Within DFT (r2SCAN), orthorhombic NdPd2Ge (space group Pnma, no. 62) (remark: 4f moments left out) is found to have a total magnetic moment of 0.00 μB per formula unit.

tetragonal TiSiSe (space group P4/nmm, no. 129) was studied in r2SCAN+rVV10, where its magnetic moment equals 0.00 μB/formula unit.

Within DFT (r2SCAN), tetragonal LaCuGa6 (space group P4/mmm, no. 123) is found to have a magnetic moment of 0.00 μB per formula unit.

Within DFT (r2SCAN), monoclinic FeNi3 (space group C2/m, no. 12) is found to have a magnetic moment of 5.07 μB/formula unit.

Within DFT-PBE, BaFe2HfO6 (space group R3) is found to have a total spin moment of 0.00 μB per formula unit.

Within r2SCAN+U, monoclinic CaLaCrTiO6 (space group Pc, no. 7) is found to have a net magnetic moment of 0.00 μB/formula unit.

Within DFT (r2SCAN), tetragonal TaNi6Ga (space group P4/mmm, no. 123) is found to have a net magnetic moment of 0.00 μB/formula unit.

Within hybrid DFT (HSE06), cubic perovskite RbMnCl3 is found to have a total magnetic moment of 0.00 μB per formula unit.

Within r2SCAN+rVV10, tetragonal (NH4)2ReI6 (space group P4/mnc, no. 128) is found to have a magnetic moment per formula unit of 0.00 μB.

Within MGGAC, orthorhombic MnGeSe3 (space group Cmcm, no. 63) (remark: another spin order may be lower) is found to have a net moment of 3.75 μB/formula unit.

orthorhombic AuSi2P3 (space group Cmc21, no. 36) was studied in HSEsol, where its total magnetic moment per formula unit equals 0.00 μB.

rhombohedral Li2AlB4 (space group R-3m, no. 166) was studied in DFT (r2SCAN), where its total spin moment per formula unit equals 0.00 μB.

Within r2SCAN+rVV10, triclinic Hg2Mo3I5Br3 (space group P-1, no. 2) is found to have a magnetic moment per formula unit of 0.00 μB.

triclinic C14H14NiO16 (space group P-1, no. 2) was studied in rVV10 (remark: another spin order may be lower), where its magnetic moment per formula unit equals 2.00 μB.

rhombohedral SnGeSeS (space group R3m, no. 160) was studied in HSE06+D3, where its net magnetic moment equals 0.00 μB per formula unit.

Within DFT (r2SCAN), trigonal Mn3As2 (space group P-3m1, no. 164) is found to have a total magnetic moment of 0.00 μB per formula unit.

orthorhombic TiVNb2O8 (space group Immm, no. 71) was studied in SCAN (remark: another spin order may be lower), where its magnetic moment equals 2.83 μB/formula unit.

Within DFT (r2SCAN), tetragonal Mn2FeIrAs2 (space group P-4m2, no. 115) is found to have a total spin moment of 4.89 μB per formula unit.

Within DFT (r2SCAN), rhombohedral KVSe2 (space group R-3m, no. 166) is found to have a magnetic moment per formula unit of 2.0 μB.

Within SCAN+rVV10, orthorhombic V2Fe3Pt3 (space group C222, no. 21) (remark: doubtful; another spin order may be lower) is found to have a total spin moment of 5.64 μB/formula unit.

monoclinic Cu18Zn2O15 (space group C2, no. 5) was studied in r2SCAN+rVV10, where its net magnetisation equals 0.00 μB per formula unit.

Within DFT (r2SCAN), orthorhombic YCoAl4 (space group Cmcm, no. 63) is found to have a net moment of 0.00 μB/formula unit.

Within DFT (r2SCAN), orthorhombic K3Fe4S6 (space group Fmm2, no. 42) is found to have a net magnetic moment of 1.00 μB per formula unit.

Within DFT-PBE, orthorhombic Na2GeO3 (space group Cmc21, no. 36) is found to have a total magnetic moment of 0.00 μB per formula unit.

rhombohedral RbK2Cu3P2 (space group R-3m, no. 166) was studied in HSEsol, where its net moment equals 0.00 μB/formula unit.

Within r2SCAN+U, KMnSbO4 (space group P4/nmm) is found to have a magnetic moment of 0.00 μB per formula unit.

Tl4Nb4O13 (space group F-43m) was studied in DFT (r2SCAN), where its total spin moment equals 2.00 μB/formula unit.

Within PBE+U, trigonal NaNiW2O8 (space group P-3m1, no. 164) (remark: another spin order may be lower) is found to have a total magnetic moment of 1.00 μB per formula unit.

Within DFT (r2SCAN), orthorhombic Gd2YMg3AgAu2 (space group Amm2, no. 38) is found to have a net moment of 0.00 μB/formula unit.

tetragonal CsCuCl3 (space group P4/m, no. 83) was studied in r2SCAN+rVV10, where its magnetic moment equals 0.00 μB/formula unit.

Within optB88-vdW, tetragonal Cr3PtN (space group P-4m2, no. 115) is found to have a net magnetic moment of 0.00 μB per formula unit.

Na2Ga2SiSe6 (space group I4/mcm) was studied in r2SCAN+rVV10, where its total magnetic moment per formula unit equals 0.00 μB.